DFT results

ε-InSe
functional: DFT (LDA)
conventional cell volume (8 atoms): 225.7 Å³
volume per atom: 28.22 Å³

wurtzite HgS (P63mc)
functional: PET-OMAD-S (machine-learned potential)
cell volume V: 101.3 Å³
number of atoms in the cell: 4
volume per atom: 25.32 Å³

Ti4RhAl3 (P1)
functional: hybrid DFT (HSE06)
conventional cell volume: 126.5 Å³
number of formula units Z: 1

CaB2O4 (Ima2, orthorhombic)
functional: DFT (r2SCAN)
volume of the conventional unit cell (Z = 4): 251.4 Å³

H4SnN2F2 (C2/m, monoclinic)
functional: rev-vdW-DF2
cell volume (Z = 2): 171.1 Å³

RbIBr6 (P-1, triclinic)
functional: DFT (PBEsol)
conventional cell volume: 297.3 Å³
number of formula units Z: 1

GaAl2As2Sb (Cm, monoclinic)
functional: SCAN
unit cell volume: 296.9 Å³
number of atoms in the cell: 12

TiGaO3 (R3c, rhombohedral)
functional: SevenNet-l3i5 (machine-learned potential)
volume of the conventional unit cell (hexagonal axes): 317.5 Å³
number of atoms in the cell: 30
volume per atom: 10.58 Å³

SrO2 (I4/mmm, tetragonal)
functional: DFT (r2SCAN)
cell volume V: 84.11 Å³
number of atoms in the cell: 6

V8Be (I4/mmm, tetragonal)
functional: DFT (r2SCAN)
cell volume V: 230.9 Å³
number of atoms in the cell: 18
volume per atom: 12.83 Å³

ScAlO3 (Pna21, orthorhombic)
functional: DFT (r2SCAN)
cell volume (40 atoms): 428.0 Å³

La5Sn3Br (P63/mcm)
functional: DFT (r2SCAN)
volume of the unit cell: 575.1 Å³
number of formula units Z: 2

V6CrGe (Pm-3)
functional: DFT (r2SCAN)
unit-cell volume (8 atoms): 105.5 Å³

K2GeAs2 (Ibam, orthorhombic)
functional: r2SCAN+rVV10
volume of the unit cell (20 atoms): 603.6 Å³

ordered Hf0.125Zr0.5Ti0.375Si (Pm, monoclinic)
functional: DFT (PBE)
volume of the unit cell (16 atoms): 266.5 Å³

Nb4C3 (C2/c, monoclinic)
functional: r2SCAN+rVV10
unit cell volume: 352.2 Å³
number of atoms in the cell: 28